We ran r2SCAN+rVV10 on Na2PtCl6 (space group P21/c) and found that its static dielectric constant ε0 is 6.2.
When LiPd (space group Cmmm) is calculated with DFT-r2SCAN, the mass density is 6.83 g/cc, the energy relative to competing phases is 21 meV per atom, the crystal binding energy relative to isolated atoms is 3.23 eV per atom and the DOS at the Fermi level is 0.27 per eV per atom.
We ran vdW-DF2 on Ba2NCl (space group R-3m) and found that its volume is 29.5 Å3/atom.
When Co3NiSn4 (space group R3) is calculated with PET-OMat-S (machine-learned potential), the wavenumber of the lowest-lying optical phonon at the Brillouin zone centre (negative if imaginary) is 97.31 1/cm.
We ran DFT-PBE on Bi3O3ClF2 (space group P4/nmm) and found that its volume is 17.2 Å3/atom.
We ran DFT-r2SCAN on hcp Cd (space group P63/mmc) and found that its average band velocity magnitude at EF is 13.88 10⁵ m/s, its direction-averaged ωp is 7.833 eV, its intraband plasma energy for polarisation parallel to the basal plane is 7.577 eV, its unscreened plasma frequency along c is 8.321 eV, its directionally averaged resistivity–mean free path product is 12.81 10⁻¹⁶ Ω m² and its basal-plane ρλ is 13.23 10⁻¹⁶ Ω m².
We ran MACE-MPA-0+D3(BJ) (machine-learned potential) on a 2D slab of Sb4S3Se3 (space group Pmc21) (1 layer) and found that its energy of cleavage is 0.59 J m⁻².
When PdPt5Sn2 (space group I4mm) (plane: (1 0 3), along: 3 0 -1) is calculated with DFT-r2SCAN, the ideal shear strength is 3.9 GPa and the shear strain corresponding to the ideal shear strength is 12 %.
We ran DFT-PBE on TaIrSi (space group Pnma) and found that its mass density is 14.88 g/cc, its crystal binding energy relative to isolated atoms is 7.49 eV per atom and its DOS at the Fermi level is 0.20 per eV per atom.
We ran DFT-PBEsol on AcRuH3 (space group Pm-3m) and found that its E_form is -0.42 eV per atom.
We ran DFT-r2SCAN on Dy3Ni2IrZn3 (space group P-62m) and found that its mass density is 10.18 g/cc, its energy relative to competing phases is 51 meV per atom and its DOS at the Fermi level is 0.56 per eV per atom.
When TiCuAl4 (space group I4/mmm) is calculated with PET-OMAD-S (machine-learned potential), the wavenumber of the lowest-lying optical phonon at the Brillouin zone centre (negative if imaginary) is 55.08 1/cm.